GGA-PBE predicts that L12 LaSn₃(221) surface has a surface energy of 0.58 J/m².